{"formula": "SrCu4Ge2", "sg": "Cmmm", "xc": "r²SCAN", "ΔE_hull [meV/atom]": 64, "E_coh per atom [eV/atom]": 3.81, "total DOS at the Fermi energy [per eV per atom]": 0.32, "bare Sommerfeld coefficient [mJ/(mol K²)]": 5.32, "calculated density [g/cm³]": 6.95}
{"formula": "Y2TiPt4Al3", "sg": "P-4m2", "xc": "r²SCAN", "ΔE_hull [meV/atom]": 40, "E_coh per atom [eV/atom]": 5.79, "total DOS at the Fermi energy [per eV per atom]": 0.63, "bare Sommerfeld coefficient [mJ/(mol K²)]": 15.0, "calculated density [g/cm³]": 9.76, "ΔH_f (incl. SOC) [eV/atom]": -1.141}
{"formula": "KAlH4P4O14", "sg": "P-1", "xc": "r²SCAN+rVV10", "molar heat capacity at constant volume at 50 K [J/(mol K)]": 50, "molar heat capacity at constant volume at 100 K [J/(mol K)]": 125, "molar heat capacity at constant volume at 200 K [J/(mol K)]": 245, "molar heat capacity at constant volume at 298 K [J/(mol K)]": 329, "molar heat capacity at constant volume at 600 K [J/(mol K)]": 466, "molar heat capacity at constant volume at 1000 K [J/(mol K)]": 533}
{"formula": "Co7In", "sg": "Fm-3m", "case": "pressure: 7.5 GPa", "xc": "PBEsol+DMFT", "electronic specific heat coefficient [mJ/(mol K²)]": 89.04}
{"formula": "LaYMg", "sg": "C2/m", "xc": "r²SCAN", "ΔE_hull [meV/atom]": 58, "E_coh per atom [eV/atom]": 3.28, "total DOS at the Fermi energy [per eV per atom]": 0.84, "bare Sommerfeld coefficient [mJ/(mol K²)]": 5.97, "calculated density [g/cm³]": 4.41}
{"formula": "CeSe2Br2", "sg": "C2/m", "xc": "r²SCAN+rVV10", "vibrational entropy S_vib at T = 50 K [J/(mol K)]": 44.0, "vibrational entropy S_vib at T = 100 K [J/(mol K)]": 100.0, "vibrational entropy S_vib at T = 200 K [J/(mol K)]": 174.5, "vibrational entropy S_vib at T = 298 K [J/(mol K)]": 221.5, "vibrational entropy S_vib at T = 600 K [J/(mol K)]": 307.0, "vibrational entropy S_vib at T = 1000 K [J/(mol K)]": 370.5}
{"formula": "CaPtGe2", "sg": "Immm", "xc": "r²SCAN", "ΔE_hull [meV/atom]": 0.0, "E_coh per atom [eV/atom]": 4.67, "total DOS at the Fermi energy [per eV per atom]": 0.29, "bare Sommerfeld coefficient [mJ/(mol K²)]": 2.76, "calculated density [g/cm³]": 8.02, "ΔH_f (incl. SOC) [eV/atom]": -0.780}
{"formula": "Ba2NiIrSi2", "sg": "P-4m2", "xc": "r²SCAN+rVV10", "E_coh per atom [eV/atom]": 5.08, "total DOS at the Fermi energy [per eV per atom]": 0.44, "bare Sommerfeld coefficient [mJ/(mol K²)]": 6.18, "calculated density [g/cm³]": 6.03, "ΔH_f (incl. SOC) [eV/atom]": -0.644}